Simulation summary

We ran r²SCAN+D4 on HfSeCl<sub>2</sub> (Immm) and found that its magnetic moment is 0.00 μB/atom.